DFT results

## MnCr2Se6 (space group C2/m)
r2SCAN+rVV10 results
intraband plasma frequency: 3.25 eV
r.m.s. Fermi speed: 4.65 ×10⁵ m/s
bulk resistivity × electron mean free path: 22.6 ×10⁻¹⁶ Ω m²
smallest intraband plasma frequency: 2.57 eV
largest principal value of ωp: 3.73 eV
best-axis ρλ: 16.9 ×10⁻¹⁶ Ω m²

## BaPd2PtIn4 (space group R-3m)
r2SCAN results
intraband plasma frequency: 4.86 eV
r.m.s. Fermi speed: 7.77 ×10⁵ m/s
bulk resistivity × electron mean free path: 17.3 ×10⁻¹⁶ Ω m²
smallest intraband plasma frequency: 2.64 eV
largest principal value of ωp: 5.66 eV
best-axis ρλ: 13.1 ×10⁻¹⁶ Ω m²

## Co5RhPt6 (space group Immm)
r2SCAN results
intraband plasma frequency: 4.58 eV
r.m.s. Fermi speed: 4.74 ×10⁵ m/s
bulk resistivity × electron mean free path: 14.3 ×10⁻¹⁶ Ω m²
smallest intraband plasma frequency: 3.96 eV
largest principal value of ωp: 5.07 eV
best-axis ρλ: 11.8 ×10⁻¹⁶ Ω m²

## NbVGaC (space group P-3m1)
r2SCAN results
intraband plasma frequency: 3.76 eV
r.m.s. Fermi speed: 3.43 ×10⁵ m/s
bulk resistivity × electron mean free path: 14.2 ×10⁻¹⁶ Ω m²
smallest intraband plasma frequency: 2.16 eV
largest principal value of ωp: 4.34 eV
best-axis ρλ: 11.1 ×10⁻¹⁶ Ω m²